Calculated properties

Na2Sb(SO4)F3 in Cmce by r²SCAN => abs(CQ) for S 1.82 MHz, highest-frequency S NQR line 1.01 MHz
Cu2Pd6Mg in P42/mnm, tetragonal by r²SCAN => abs(CQ) for Cu 4.06 MHz, highest-frequency Cu NQR line 2.04 MHz
CsScS2O8 in P-3m1, trigonal by r²SCAN => abs(CQ) for Sc 2.63 MHz, highest-frequency Sc NQR line 0.564 MHz, sulfur electric field gradient (Vzz) -3.23 ×10²¹ V/m², sulfur electric field gradient (EFG) asymmetry parameter 0.00, abs(CQ) for S 5.42 MHz, highest-frequency S NQR line 2.71 MHz
ZnIr2Co in R3m, rhombohedral by r²SCAN => abs(CQ) for Zn 17.3 MHz, highest-frequency Zn NQR line 5.19 MHz